{"compound": "Br2O2PrTb", "space_group": "P4mm", "method": "r2SCAN+rVV10", "in-plane (ab) hole effective mass [mₑ]": 2.1, "hole eff. mass (c direction) [mₑ]": 1.5}
{"compound": "SnGeOF2", "space_group": "C2/m", "method": "r2SCAN+rVV10", "hole eff. mass (8° from c) [mₑ]": 0.99, "b-axis hole effective mass [mₑ]": 1.5, "hole effective mass at 8° from the normal to the bc plane [mₑ]": 3.0}